Simulation summary

formula	symmetry	theory	remark	result
rutile chromium dioxide	-	B3LYP	-	total spin moment 2.00 μB/formula unit
CuPt₂Co	I4/mmm, No. 139	vdW-DF-C09	another spin order may be lower	total spin moment 2.55 μB per formula unit
CaAu8Bi3	R3m	r2SCAN+rVV10	-	magnetic moment 0.00 μB per formula unit
AgC₂Sb	C2/m, No. 12	r2SCAN+rVV10	-	net magnetic moment 0.00 μB per formula unit
Fe₈K₃F₂₄	C2, No. 5	r2SCAN+U+rVV10	the magnetic order is undecided	total spin moment per formula unit 7.0 μB
MgCu₂O₄	I4₁/a, No. 88	r2SCAN+U	-	magnetic moment 0.00 μB/formula unit
ZrSiP	Pnma	GGA-PBEsol	-	net moment per formula unit 0.00 μB
U₂BaCs₂O₇	I4/mmm, No. 139	r2SCAN+U	-	magnetic moment 0.00 μB per formula unit
SnMnO₄	Cmmm, No. 65	PBE+U	other calculations of this phase find no net moment	total spin moment 3.0 μB/formula unit
Fe₂BSb	P2₁, No. 4	RPBE	another spin order may be lower	net moment per formula unit 3.96 μB
Ir₁₆Si₃₁	I4̄3m, No. 217	r²SCAN	-	magnetic moment 0.00 μB per formula unit
chromium monocarbide (CrC)	Fm3̄m, No. 225	GGA-PBEsol	other calculations of this phase find no net moment	net moment per formula unit 0.61 μB
InZrRu₂	Fm3̄m, No. 225	GGA-PBEsol	-	magnetic moment per formula unit 0.00 μB
Li₆B₂H	P6̄m2, No. 187	GGA-PBE	-	total spin moment 0.00 μB/formula unit
HgBa₂TeO₆	Fm3̄m, No. 225	r²SCAN	-	total magnetic moment per formula unit 0.00 μ_B
SrCo3Sn4O12	Im-3	PBE+U	another spin order may be lower	net moment 3.0 μB/formula unit